First-principles data

Formula  Space group  Functional  Remark  Result
tetragonal LaZnSi  I4_1md  HISS  -  unit cell volume (12 atoms) 269.9 Å³; volume per atom 22.49 Å³
Ga2Zr5N3  R-3m  r²SCAN  -  unit cell volume (hexagonal axes, 30 atoms) 458.1 Å³; volume per atom 15.27 Å³
orthorhombic Ga2TeSe  Pmma  HSE06+D3  -  unit cell volume 421.1 Å³; number of formula units Z 4
orthorhombic CaPd2In4  Pnma  r²SCAN  -  unit cell volume (28 atoms) 607.6 Å³; volume per atom 21.70 Å³
TaVW2  Pmmm  WC  -  unit cell volume (4 atoms) 62.26 Å³
tetragonal ZrAu2  I4/mmm  optB86b-vdW  -  unit cell volume 111.8 Å³; number of formula units Z 2
AlRuO3  Pm-3m  r²SCAN  not the ground state  unit cell volume 49.32 Å³; number of formula units Z 1; volume per atom 9.863 Å³
monoclinic GaAl5As6  C2/m  PET-OMat-S (machine-learned potential)  -  unit cell volume 454.9 Å³; number of atoms in the cell 24
Pd3SnO6  Cmmm  r²SCAN  -  unit cell volume (20 atoms) 233.8 Å³
As4Se3Te3  Cm  rVV10  -  unit cell volume (20 atoms) 542.2 Å³; volume per atom 27.11 Å³
In2Ga3AlP6  P3m1  PBE  -  unit cell volume (12 atoms) 272.1 Å³; volume per atom 22.68 Å³
monoclinic Ge2ZrTiO8  P2  PBE  -  unit cell volume 144.3 Å³; number of formula units Z 1; volume per atom 12.02 Å³
hexagonal YHfPt4Ga2  P-6m2  PBEsol  -  unit cell volume 140.4 Å³; number of formula units Z 1; volume per atom 17.55 Å³
monoclinic PbHg2Zn2O5  C2/m  PBE  -  unit cell volume (Z = 2) 278.1 Å³
hexagonal LiSrSb  P6_3/mmc  PBEsol  -  unit cell volume (Z = 2) 163.2 Å³
cubic AlIn3N4  P-43m  MACE-MPA-0 (machine-learned potential)  -  unit cell volume 116.0 Å³; number of formula units Z 1
tetragonal Ag2InGaSe4  I-4  r²SCAN  -  unit cell volume 423.2 Å³; number of formula units Z 2
tetragonal Pb2MgOsO6  I4/m  r²SCAN  -  unit cell volume (20 atoms) 249.4 Å³; volume per atom 12.47 Å³
La2TiMnS6  Fm-3m  SevenNet-l3i5 (machine-learned potential)  -  unit cell volume (Z = 4) 811.0 Å³
rhombohedral CsInF3  R-3  r²SCAN  -  unit cell volume (hexagonal axes, Z = 6) 620.5 Å³
monoclinic Ti2FeCoSi  Cm  r²SCAN  -  unit cell volume (50 atoms) 651.5 Å³
CoAg  R-3m  EAM (force field)  -  unit cell volume (hexagonal axes) 85.78 Å³; number of formula units Z 3
monoclinic Zn2SiGeN4  Pc  r²SCAN  -  unit cell volume 172.7 Å³; number of formula units Z 2
Pb3Sn5  C222  PBEsol  -  unit cell volume (16 atoms) 455.6 Å³; volume per atom 28.47 Å³
monoclinic K3GdF6  P2_1/c  vdW-DF3-opt2  -  unit cell volume 375.2 Å³; number of formula units Z 2; volume per atom 18.76 Å³
hexagonal Cu2Te (dicopper telluride)  P6_3/mmc  LDA  -  unit cell volume (Z = 2) 108.4 Å³
rhombohedral Pb4SnSe4Te  R3m  vdW-DF-C09  -  unit cell volume (hexagonal axes, 30 atoms) 891.3 Å³
hexagonal BaAuAs  P6_3/mmc  HSEsol  -  unit cell volume (Z = 2) 159.2 Å³
tetragonal Ac2Pt3GaSi4  P-4m2  r²SCAN  -  unit cell volume (10 atoms) 193.2 Å³
cubic Cs2KMnF6  -  SCAN  -  unit cell volume (Z = 4) 727.2 Å³; volume per atom 18.18 Å³
monoclinic C14H9F5N2O2  P2_1  r2SCAN+rVV10  -  unit cell volume 619.5 Å³; number of atoms in the cell 64
hexagonal ZrS2 (zirconium disulphide)  P6_3mc  rVV10  -  unit cell volume 140.1 Å³; number of formula units Z 2; volume per atom 23.35 Å³